Simulation summary

Compound; Symmetry; Method; Result
C23H11F5Se2S2; P-1; rVV10; "conventional cell volume 1002 Å³; number of formula units Z 2"
PtPdSi2; #11; MACE-MPA-0 (machine-learned potential); "conventional cell volume 119.8 Å³; number of atoms in the cell 8"